Computed values

HSE06+SOC predicts that holes in SrMgF4 (Cmc21) (remark: The holes are so heavy that they may hop rather than move in bands, which the calculation assumes) has a Seebeck coefficient at 600 K (doping 1e+18 per cm³) of 858 μV/K, a Seebeck coefficient at 600 K (doping 1e+19 per cm³) of 660 μV/K, a Seebeck coefficient at 600 K (doping 1e+20 per cm³) of 461 μV/K and a Seebeck coefficient at 600 K (doping 1e+21 per cm³) of 263 μV/K.

HSE06+SOC predicts that mobile holes (h⁺) in Zn7CaO8 (P3m1) has a Seebeck coefficient at 600 K (doping 1e+18 per cm³) of 777 μV/K, a Seebeck coefficient at 600 K (doping 1e+19 per cm³) of 579 μV/K, a Seebeck coefficient at 600 K (doping 1e+20 per cm³) of 382 μV/K and a Seebeck coefficient at 600 K (doping 1e+21 per cm³) of 192 μV/K.

r2SCAN+SOC gives holes in CdCN2 (R-3m) a Seebeck coefficient at 600 K (doping 1e+18 per cm³) of 781 μV/K, a Seebeck coefficient at 600 K (doping 1e+19 per cm³) of 582 μV/K, a Seebeck coefficient at 600 K (doping 1e+20 per cm³) of 384 μV/K and a Seebeck coefficient at 600 K (doping 1e+21 per cm³) of 188 μV/K.

HSE06+SOC predicts that mobile holes (h⁺) in bismite (bismuth trioxide) has a Seebeck coefficient at 600 K (doping 1e+18 per cm³) of 683 μV/K, a Seebeck coefficient at 600 K (doping 1e+19 per cm³) of 485 μV/K, a Seebeck coefficient at 600 K (doping 1e+20 per cm³) of 291 μV/K and a Seebeck coefficient at 600 K (doping 1e+21 per cm³) of 128 μV/K.

r2SCAN+SOC gives mobile holes (h⁺) in MgBiO3 (P21/c) a Seebeck coefficient at 600 K (doping 1e+18 per cm³) of 746 μV/K, a Seebeck coefficient at 600 K (doping 1e+19 per cm³) of 548 μV/K, a Seebeck coefficient at 600 K (doping 1e+20 per cm³) of 350 μV/K and a Seebeck coefficient at 600 K (doping 1e+21 per cm³) of 158 μV/K.

r2SCAN+SOC predicts that n-type carriers in ZnC4N2H4I2 (P21/m) has a Seebeck coefficient at 600 K (doping 1e+18 per cm³) of -735 μV/K, a Seebeck coefficient at 600 K (doping 1e+19 per cm³) of -537 μV/K, a Seebeck coefficient at 600 K (doping 1e+20 per cm³) of -338 μV/K and a Seebeck coefficient at 600 K (doping 1e+21 per cm³) of -138 μV/K.

HSE06+SOC gives n-type carriers in Be2ZnS3 (Fdd2) a Seebeck coefficient at 600 K (doping 1e+18 per cm³) of -529 μV/K, a Seebeck coefficient at 600 K (doping 1e+19 per cm³) of -336 μV/K, a Seebeck coefficient at 600 K (doping 1e+20 per cm³) of -175 μV/K and a Seebeck coefficient at 600 K (doping 1e+21 per cm³) of -56 μV/K.

HSE06+SOC predicts that n-type carriers in Sc2S3 (discandium trisulfide) (Fddd) has a Seebeck coefficient at 600 K (doping 1e+18 per cm³) of -607 μV/K, a Seebeck coefficient at 600 K (doping 1e+19 per cm³) of -409 μV/K, a Seebeck coefficient at 600 K (doping 1e+20 per cm³) of -218 μV/K and a Seebeck coefficient at 600 K (doping 1e+21 per cm³) of -66 μV/K.

HSE06+SOC predicts that n-type carriers in GaCuOS (P21/c) has a Seebeck coefficient at 600 K (doping 1e+18 per cm³) of -399 μV/K, a Seebeck coefficient at 600 K (doping 1e+19 per cm³) of -209 μV/K and a Seebeck coefficient at 600 K (doping 1e+20 per cm³) of -71 μV/K.

r2SCAN+SOC gives mobile holes (h⁺) in Cs3As5O9 (P31m) a Seebeck coefficient at 600 K (doping 1e+18 per cm³) of 765 μV/K, a Seebeck coefficient at 600 K (doping 1e+19 per cm³) of 566 μV/K, a Seebeck coefficient at 600 K (doping 1e+20 per cm³) of 368 μV/K and a Seebeck coefficient at 600 K (doping 1e+21 per cm³) of 166 μV/K.

HSE06+SOC gives n-type carriers in defect chalcopyrite Al2HgTe4 a Seebeck coefficient at 600 K (doping 1e+18 per cm³) of -527 μV/K, a Seebeck coefficient at 600 K (doping 1e+19 per cm³) of -332 μV/K, a Seebeck coefficient at 600 K (doping 1e+20 per cm³) of -155 μV/K and a Seebeck coefficient at 600 K (doping 1e+21 per cm³) of -45 μV/K.

HSE06+SOC predicts that mobile holes (h⁺) in maricite-type VMgAgO4 has a Seebeck coefficient at 600 K (doping 1e+18 per cm³) of 821 μV/K, a Seebeck coefficient at 600 K (doping 1e+19 per cm³) of 623 μV/K, a Seebeck coefficient at 600 K (doping 1e+20 per cm³) of 424 μV/K and a Seebeck coefficient at 600 K (doping 1e+21 per cm³) of 227 μV/K.

HSE06+SOC predicts that n-type carriers in CdO (cadmium monoxide) (P63mc) has a Seebeck coefficient at 600 K (doping 1e+18 per cm³) of -353 μV/K, a Seebeck coefficient at 600 K (doping 1e+19 per cm³) of -171 μV/K and a Seebeck coefficient at 600 K (doping 1e+20 per cm³) of -56 μV/K.

r2SCAN+SOC predicts that mobile holes (h⁺) in Nb4PdCo2Se12 (C2/m) (remark: The undoped crystal's own electrons and holes change the coefficient by 10 μV/K or more up to 10²⁰ per cm³ at 300 K, up to 10²¹ at 600 K and up to 10²¹ at 900 K, and the second set's often at heavier doping and lower temperature too. Those values, of which some even have their sign reversed, hang on the overlap, and on giving electrons and holes the same relaxation time. r2SCAN can close a real gap) has a Seebeck coefficient at 600 K (doping 1e+20 per cm³) of -12 μV/K and a Seebeck coefficient at 600 K (doping 1e+21 per cm³) of 33 μV/K.

HSE06+SOC gives electrons in CaSc2TiO6 (R3) (remark: The electrons are so heavy that they may hop rather than move in bands, which the calculation assumes) a Seebeck coefficient at 600 K (doping 1e+18 per cm³) of -891 μV/K, a Seebeck coefficient at 600 K (doping 1e+19 per cm³) of -693 μV/K, a Seebeck coefficient at 600 K (doping 1e+20 per cm³) of -494 μV/K and a Seebeck coefficient at 600 K (doping 1e+21 per cm³) of -295 μV/K.

r2SCAN+SOC gives mobile holes (h⁺) in SnAg2BaSeS3 (P1) (remark: The undoped crystal's own electrons and holes change the coefficient by 10 μV/K or more up to 10¹⁸ per cm³ at 900 K, and the second set's often at heavier doping and lower temperature too. Those values hang on the gap, and on giving electrons and holes the same relaxation time. r2SCAN usually makes a gap too narrow. HSE06 gives these bands a gap of 1.21 eV) a Seebeck coefficient at 600 K (doping 1e+18 per cm³) of 487 μV/K, a Seebeck coefficient at 600 K (doping 1e+19 per cm³) of 293 μV/K and a Seebeck coefficient at 600 K (doping 1e+20 per cm³) of 122 μV/K.

HSE06+SOC gives n-type carriers in wurtzite gallium monoarsenide a Seebeck coefficient at 600 K (doping 1e+18 per cm³) of -378 μV/K, a Seebeck coefficient at 600 K (doping 1e+19 per cm³) of -217 μV/K and a Seebeck coefficient at 600 K (doping 1e+20 per cm³) of -136 μV/K.

HSE06+SOC gives n-type carriers in Te4O9 (R-3) a Seebeck coefficient at 600 K (doping 1e+18 per cm³) of -598 μV/K, a Seebeck coefficient at 600 K (doping 1e+19 per cm³) of -400 μV/K, a Seebeck coefficient at 600 K (doping 1e+20 per cm³) of -210 μV/K and a Seebeck coefficient at 600 K (doping 1e+21 per cm³) of -61 μV/K.

r2SCAN+SOC gives n-type carriers in AlTlSiO4 (Pnma) a Seebeck coefficient at 600 K (doping 1e+18 per cm³) of -511 μV/K, a Seebeck coefficient at 600 K (doping 1e+19 per cm³) of -315 μV/K and a Seebeck coefficient at 600 K (doping 1e+20 per cm³) of -138 μV/K.

r2SCAN+SOC predicts that mobile holes (h⁺) in BiSbTe2S (R3m) (remark: The undoped crystal's own electrons and holes change the coefficient by 10 μV/K or more up to 10¹⁸ per cm³ at 300 K, up to 10¹⁹ at 600 K and up to 10²⁰ at 900 K, and the second set's often at heavier doping and lower temperature too. Those values hang on the gap, and on giving electrons and holes the same relaxation time. r2SCAN usually makes a gap too narrow. HSE06 gives these bands a gap of 0.05 eV) has a Seebeck coefficient at 600 K (doping 1e+19 per cm³) of 246 μV/K, a Seebeck coefficient at 600 K (doping 1e+20 per cm³) of 212 μV/K and a Seebeck coefficient at 600 K (doping 1e+21 per cm³) of 94 μV/K.

r2SCAN+SOC gives mobile holes (h⁺) in GaLa3O6 (Cmc21) (remark: The holes are so heavy that they may hop rather than move in bands, which the calculation assumes) a Seebeck coefficient at 600 K (doping 1e+18 per cm³) of 790 μV/K, a Seebeck coefficient at 600 K (doping 1e+19 per cm³) of 592 μV/K, a Seebeck coefficient at 600 K (doping 1e+20 per cm³) of 394 μV/K and a Seebeck coefficient at 600 K (doping 1e+21 per cm³) of 198 μV/K.

HSE06+SOC gives n-type carriers in wurtzite magnesium telluride a Seebeck coefficient at 600 K (doping 1e+18 per cm³) of -370 μV/K, a Seebeck coefficient at 600 K (doping 1e+19 per cm³) of -185 μV/K and a Seebeck coefficient at 600 K (doping 1e+20 per cm³) of -94 μV/K.

r2SCAN+SOC gives mobile holes (h⁺) in SnTiS3 (Pnma) (remark: The undoped crystal's own electrons and holes change the coefficient by 10 μV/K or more up to 10¹⁹ per cm³ at 600 K and up to 10²⁰ at 900 K, and the second set's often at heavier doping and lower temperature too. Those values hang on the gap, and on giving electrons and holes the same relaxation time. r2SCAN usually makes a gap too narrow. HSE06 gives these bands a gap of 0.82 eV) a Seebeck coefficient at 600 K (doping 1e+18 per cm³) of 138 μV/K, a Seebeck coefficient at 600 K (doping 1e+19 per cm³) of 306 μV/K, a Seebeck coefficient at 600 K (doping 1e+20 per cm³) of 185 μV/K and a Seebeck coefficient at 600 K (doping 1e+21 per cm³) of 46 μV/K.

HSE06+SOC predicts that holes in Sr2GeO4 (P21/c) (remark: The holes are so heavy that they may hop rather than move in bands, which the calculation assumes) has a Seebeck coefficient at 600 K (doping 1e+18 per cm³) of 804 μV/K, a Seebeck coefficient at 600 K (doping 1e+19 per cm³) of 605 μV/K, a Seebeck coefficient at 600 K (doping 1e+20 per cm³) of 407 μV/K and a Seebeck coefficient at 600 K (doping 1e+21 per cm³) of 204 μV/K.